First-principles data

When Ca₆AlGaO₂ in Fm-3m is calculated with PET-OMat-S (machine-learned potential), the unit-cell volume is 899.9 Å³ and the number of formula units Z is 4.
When wolframite-type ScTaO₄ is calculated with PBE, the volume of the unit cell is 143.0 Å³ and the number of formula units Z is 2.
We ran PBEsol on Ba5As2P in Ama2 and found that its conventional cell volume (Z = 4) is 1144 Å³ and its volume per atom is 35.74 Å³.
When VMoNi12In2 in I4/mmm is calculated with PET-OMat-S (machine-learned potential), the cell volume (32 atoms) is 391.0 Å³ and the volume per atom is 12.22 Å³.
We ran LDA on TlGaCl₆ in C2 and found that its volume of the unit cell (16 atoms) is 381.6 Å³.
We ran MACE-MPA-0 (machine-learned potential) on alpha-Ga and found that its unit cell volume (8 atoms) is 162.0 Å³ and its volume per atom is 20.25 Å³.
When Ba2La2CuAgO8 in Amm2 is calculated with MACE-MPA-0 (machine-learned potential), the cell volume V (28 atoms) is 428.0 Å³ and the volume per atom is 15.29 Å³.
We ran r²SCAN+U on Cs₃CoO₄ in Pmma and found that its conventional cell volume (Z = 2) is 386.9 Å³.
When Ca₄NBiTe in Cmcm is calculated with vdW-DF3-opt2, the unit cell volume (Z = 4) is 728.1 Å³ and the volume per atom is 26.00 Å³.
We ran r²SCAN on Cd3SnTe4 in Imma and found that its unit-cell volume is 927.8 Å³ and its number of formula units Z is 4.
When LaNbGe3 in P63/mmc is calculated with PBEsol, the cell volume is 202.1 Å³ and the number of formula units Z is 2.
When Rb7InGe8Te12 in R3 is calculated with r²SCAN+rVV10, the unit cell volume (hexagonal axes, 84 atoms) is 3016 Å³.